First-principles data

When Gd2SCl4 (C2/c) is calculated with r²SCAN, the root-mean-square displacement of Gd along one axis at 0 K is 0.037 Å, the root-mean-square displacement of S along one axis at 0 K is 0.050 Å and the root-mean-square displacement of Cl along one axis at 0 K is 0.059 Å.